Simulation summary

Crystal & Space group & System & Functional & Result \\
\hline
Pd4Te & P-421c & - & PBEsol+DMFT & Sommerfeld parameter γ 4.530 mJ/(mol K²) \\
SrPdAu & Imma & - & r²SCAN & ΔE$_{hull}$ 20 meV/atom; energy of cohesion 3.81 eV/atom; total DOS at the Fermi energy 0.24 per eV per atom; γ$_{bare}$ 1.68 mJ/(mol K²); density 10.13 g/cm^3; E$_{form}$ (SOC) -0.716 eV/atom \\
Zr$_2$TiN$_3$ & Immm & - & PBEsol+DMFT & Sommerfeld parameter γ 6.324 mJ/(mol K²) \\
NiAuIn2 & P-3m1 & (11-20) surface, 4.2 Å film & PBEsol+DMFT & Sommerfeld parameter γ 6.512 mJ/(mol K²) \\